DFT results

compound & space group & case & method & remark & result \\
\hline
Ti5Co6Ga & Immm, #71 & - & r²SCAN & - & net magnetization 0.37 T; spin polarisation P(EF) 83 % \\
In2AsP & P-4m2, #115 & H_i center & HSE & - & transition level ε(0/+1) measured from the VBM 0.88 eV; transition level ε(0/+1) measured down from the CBM 0.00 eV \\
K2Fe(SO4)2·6H2O Tutton salt & - & - & r2SCAN+U & - & S 3p orbital occupancy per atom 1.2; sulfur 3p band centre (filled states only, valence band top at zero) -7.59 eV; O 2p orbital occupancy per atom 5.0; oxygen 2p band centre (filled states only, valence band top at zero) -4.97 eV \\
L10 NiPt & P4/mmm & (100) surface & r²SCAN & - & work function 4.80 eV \\
Ba3InBi3 & Pnma, #62 & - & r2SCAN+rVV10 & - & density of states at the Fermi level 0.010 per eV per atom \\
F-43m copper(I) bromide (110)/I-42d copper aluminum diselenide (110) interface & - & - & r2SCAN+rVV10 & - & work of separation per unit interface area 0.72 J m⁻²; closest atomic contact across the interface 2.30 Å; dipole-induced energy shift at the interface -0.14 eV \\
BaNiC2 & Amm2, #38 & p-type transport & HSE06 with spin–orbit coupling & - & maximum power factor per unit relaxation time (PF/τ) for Seebeck magnitudes ≥ 100 μV/K at 300 K 6.3 ×10¹⁰ W/(m K² s) \\
Cs4HSeBr & I4mm, #107 & - & r2SCAN+rVV10 & - & formation energy relative to the convex hull 41 meV/atom; E_coh 2.58 eV atom⁻¹; theoretical density 4.06 g/cm3 \\
Ba8Pd3Pt2 & C2/m & - & r²SCAN & - & B0 19 GPa \\
Sc2Mg5N & R-3m, #166 & spin-orbit: if heavy & r²SCAN & - & minimum eigenvalue of the electron-phonon resistivity tensor ρe-ph at 300 K 13.47 micro-ohm cm; ratio of the largest to the smallest principal resistivity 3.94; phonon-limited resistivity at 77 K from the Ziman formula (r2SCAN, including any spin-orbit correction) 1.94 micro-ohm cm; temperature coefficient of the phonon-limited resistivity at 300 K (r2SCAN, with any spin-orbit correction) 0.399 % per K; Drude relaxation time at 300 K (r2SCAN, with any spin-orbit correction) 13.5 fs; plasma frequency ωp (r²SCAN, with any spin-orbit correction) 4.50 eV \\
Ca3Mg3In2 & P-62m & - & r²SCAN & - & unscreened Drude ħω_p 4.37 eV; smallest principal Drude plasma energy ħω_p 3.40 eV; energy of the lowest-lying plasmon 10.80 eV; plasmonic figure of merit −ε′/ε″ at 633 nm 1.5; solar absorptance αs (opaque) 29 %; luminous transmittance of a 10 nm thick film 44 % \\
P21/m niobium triselenide (001)/Pm-3m barium stannate (110) interface & - & - & r2SCAN+rVV10 & this method failed a lab check: work of separation & work of separation per unit area 0.934 J m⁻² \\
C13H9NO6 & P-1 & - & r2SCAN+rVV10 shifted to the HSE06 gap & - & RI (long-wavelength limit) 1.95; clamped-ion dielectric permittivity ε(∞) 3.82; refractive index n (λ = 589 nm) 2.14; optical anisotropy Δn in the long-wavelength limit 0.824; birefringence (λ = 589 nm) 1.144; direct absorption edge (α = 1 μm⁻¹) 3.01 eV \\
TaNiPd2 & Pmmn & - & r²SCAN & - & unsigned quadrupole coupling constant (QCC) of Ni 22.7 MHz; highest NQR transition frequency for Ni 11.8 MHz; EFG tensor eigenvalue Vzz for Pd -1.92 ×10²¹ V/m²; EFG asymmetry parameter η at the Pd site 0.48; unsigned quadrupole coupling constant (QCC) of Pd 30.7 MHz; highest NQR transition frequency for Pd 8.85 MHz \\
Bi9Si6O26 & P1, #1 & - & r²SCAN & - & net magnetization 0.02 μ_B/atom \\
BaAg2MgV2O8 & P-3, #147 & - & r²SCAN & - & EFG tensor eigenvalue Vzz for Mg -0.38 ×10²¹ V/m²; EFG asymmetry parameter η at the Mg site 0.00; unsigned quadrupole coupling constant (QCC) of Mg 1.83 MHz; highest NQR transition frequency for Mg 0.549 MHz; EFG tensor eigenvalue Vzz for V 0.181 ×10²¹ V/m²; EFG asymmetry parameter η at the V site 0.00 \\
Ba2Pd(OH)6 & P21/c, #14 & - & r²SCAN & - & m*_DOS (electrons) 9.7 m₀; NC (300 K) 7.6e+20 cm^-3; gap to the next-higher conduction band 0.00 eV; mh* 27 m₀; hole DOS effective mass 24 m₀; NV (300 K) 3e+21 cm^-3 \\
HfTaGa6 & P4/mmm & - & r²SCAN & - & shortest Ga–Ga distance 2.70 Å; Hf–Ga nearest-neighbor distance 2.70 Å; Ta–Ga nearest-neighbor distance 2.70 Å \\
Cu4MnSi2S7 & C2, #5 & - & r²SCAN & - & formation energy relative to the convex hull 0.0 meV/atom; E_coh 4.13 eV atom⁻¹; theoretical density 3.90 g/cm3 \\
Gd4Cr4O11 & P1 & - & r2SCAN+U & - & hole effective mass mh* at 2° to the [1−10] axis 0.86 m₀; hole effective mass mh* at 13° to the [11−1] axis 15 m₀; hole effective mass mh* at 12° to the [111] axis 29 m₀ \\
Ba2RhPt3Ge4 & P-4m2, #115 & - & r²SCAN & - & Pt–Ge nearest-neighbor distance 2.54 Å; Rh–Ge nearest-neighbor distance 2.54 Å; Ba–Ge nearest-neighbor distance 3.40 Å \\
BiMgS2Cl & C2/m, #12 & - & r2SCAN shifted to the HSE06 gap with spin–orbit coupling & - & RI (long-wavelength limit) 2.60; clamped-ion dielectric permittivity ε(∞) 6.74; refractive index n (λ = 589 nm) 2.86; optical anisotropy Δn in the long-wavelength limit 0.311; birefringence (λ = 589 nm) 0.487; direct absorption edge (α = 1 μm⁻¹) 2.66 eV \\
NbCo4Al5 (110) surface & P4/mmm, #123 & 4.0 Å film & MS1 & doubtful: it includes the strain energy of another functional's geometry & E_surf 2.43 J m⁻² \\
CdZn2Sb3 & Pbca, #61 & - & HSE & - & calculated bandgap energy 0.55 eV \\
scandium sesquitelluride & P-31c, #163 & - & r2SCAN+rVV10 & - & elastic tensor component C11 77.9 GPa; elastic tensor component C12 22.0 GPa; elastic tensor component C13 25.8 GPa; elastic tensor component C33 75.0 GPa; elastic tensor component C44 30.8 GPa; elastic tensor component C15 1.7 GPa \\
AgAlB4 & P6/mmm & - & GGA-PBEsol & - & calculated bandgap energy 0.00 eV \\
La3Mg & C2/m, #12 & - & r²SCAN & - & L* 88; CIE a* -2; b* coordinate in CIELAB colour space 2; CIE 1976 a,b chroma 2 \\
HgZn4SeTe4 & Cm & at 1.5 GPa & CAM-B3LYP & - & calculated Eg^dir 4.235 eV \\
SrNi5Ge3 & Cmcm, #63 & - & HSE & - & calculated bandgap energy 0.00 eV \\
Tl2NiI2Cl2 & Fmmm, #69 & - & r2SCAN+U+rVV10 & - & average partial charge on thallium by Bader partitioning 0.69 e; average partial charge on nickel by Bader partitioning 0.97 e; average partial charge on iodine by Bader partitioning -0.50 e; average partial charge on chlorine by Bader partitioning -0.67 e \\
Ba3Sb2P & P-62m, #189 & - & r2SCAN+rVV10 & - & me* 0.22 m₀ \\
LiCeSn2Br8 & P2/m, #10 & - & r2SCAN+U & - & formation energy from the elements -1.41 eV atom⁻¹ \\